| formula | symmetry | case | method | remark | result |
|---|---|---|---|---|---|
| Sc2Zn16Al | R3m | - | r2SCAN | - | plasma energy 4.14 eV; rms Fermi velocity ⟨v_F²⟩^(1/2) 6.92 ×10⁵ m/s; product of resistivity and mean free path 21.0 ×10⁻¹⁶ Ω m²; smallest principal plasma frequency 3.98 eV; highest plasma frequency ωp in any direction 4.44 eV; ρ × λ (best axis) 18.8 ×10⁻¹⁶ Ω m² |
| Rh2MnIn | Fm-3m | - | r2SCAN | - | plasma energy 3.65 eV; rms Fermi velocity ⟨v_F²⟩^(1/2) 4.96 ×10⁵ m/s; product of resistivity and mean free path 19.9 ×10⁻¹⁶ Ω m² |
| Na2ScBr5 | Cmcm | - | r2SCAN+rVV10 | - | effective hole mass along the crystallographic c axis 1.1 m_0; hole mass along the b-axis 2.4 m_0; a-axis hole effective mass 15 m_0 |
| Mn4NiC2As | P-6m2 | under biaxial strain of -0.8% in the (11-20) plane | r2SCAN | - | magnetic moment 1.4 Bohr magnetons per atom |
| Y4SbAs2Se | P2/m | - | r2SCAN+rVV10 | - | plasma energy 3.75 eV; rms Fermi velocity ⟨v_F²⟩^(1/2) 7.78 ×10⁵ m/s; product of resistivity and mean free path 27.4 ×10⁻¹⁶ Ω m²; smallest principal plasma frequency 3.67 eV; highest plasma frequency ωp in any direction 3.79 eV; ρ × λ (best axis) 27.0 ×10⁻¹⁶ Ω m² |
| Nb3Se5 | P1 | Nb 3d core level, reference: niobium, in space group 229 | r2SCAN | - | electron binding energy with the Fermi level taken as zero 203.96 eV; XPS binding energy shift 1.66 eV; core-level shift excluding final-state screening 1.72 eV; relaxation contribution to the binding energy shift -0.06 eV |
| perovskite CaZrS3 | - | S vacancy (V_S), 4c position, (x, y, z) = (0.46, 0.25, 0.63), growth chemical potentials minimizing the defect's E_form | r2SCAN with HSE06 band edges | further charges may be stable | formation energy (charge +2, Fermi level at VBM) -1.49 eV; formation energy (charge +1, Fermi level at VBM) 0.52 eV; formation energy (charge 0, Fermi level at VBM) 2.54 eV |
| monoclinic TaSe3 (001)/tetragonal Bi2O2Se (103) | - | - | r2SCAN+rVV10 | this method failed a lab check: work of separation | W_sep 0.38 J/m2 |
| Er6IrI10 | P-1 | - | r2SCAN+rVV10 | - | elastic stiffness constant C45 1.0 GPa; elastic stiffness constant C46 -1.2 GPa; elastic stiffness constant C56 -0.4 GPa |
| Sr3YRuO6 | R-3c | - | r2SCAN | - | bulk elastic modulus 117 GPa |
| La3YSc2O6 | C2/m | +1% uniaxial strain along [001] | PBEsol | - | volume per atom 19 A^3/atom |
| ordered K0.25Na0.75SnOF3 | Pmc2_1 | - | derived from HSE06, and from the study of self-trapping (r2SCAN, with the carrier's self-interaction removed), with any spin-orbit correction | - | computed bandgap with any SOC correction, minus the depth of the hole polaron level 1.60 eV |
| K2USn2S6 | C2/m | - | r2SCAN+rVV10 shifted to the HSE06 gap | - | computed onset energy in excess of the band gap Eg 0.49 eV; threshold energy for direct absorption of 10 per micrometer 2.05 eV; ideal solar cell efficiency for a 0.5 μm thick absorber with direct absorption only 18.8 % |
| C4H4IN3 | Cmce | - | r2SCAN+rVV10 | - | energy offset between the first and second valence bands 0.00 eV |
| Ag3Zn2SbO6 | R-3c | - | r2SCAN | - | formation enthalpy -1.1 eV per atom |
| FeMoCl6 (11-21) | P-31m | - | r2SCAN+U+rVV10 | may be polar | surface energy γ 0.3 J/m2 |
| ordered In0.125Ga0.25Al0.625N | C222 | neutral H at an interstitial site (H_i), 32-site supercell, all Δμ = 0 relative to the elemental phases | PBEsol | - | defect formation enthalpy ΔHf 2.4 eV |
| GdTiMoO6 | Pmc21 | - | PBEsol+U, on the structure from r2SCAN+U | - | high-frequency relative permittivity 6.73 |
| BaBAsO5 | P3121 | - | r2SCAN | - | effective mass of electrons 0.55 m_0 |
| amorphous Mg-Si-O-N (cation ratio Mg:Si = 59:41, N/(N+O) = 0.12) | - | - | HSE06 | a learned potential made the glass | computed bandgap with tail states 4.281 eV |
| Rb2BaCdP2 | Pmc21 | - | r2SCAN+rVV10 | - | formation enthalpy -0.7 eV per atom |
| Rb2ScPaSe4 | P2/m | - | r2SCAN+rVV10 | - | largest sphere-integrated spin magnetisation 1.18 μ_B |
| rock salt-type LiF (001) with an Ir (001) overlayer | - | - | r2SCAN+rVV10 | - | interface distance d_int 2.96 Å |
| MgGaF6 | Fm-3m | - | r2SCAN | - | Ga 4s electron count per atom (filled states) 0.3; barycentre of the filled part of the Ga 4s band referenced to the Fermi energy -5.11 eV; Ga 4p electron count per atom (filled states) 0.5; barycentre of the filled part of the Ga 4p band referenced to the Fermi energy -2.87 eV; F 2p electron count per atom (filled states) 5.6; barycentre of the filled part of the F 2p band referenced to the Fermi energy -1.47 eV |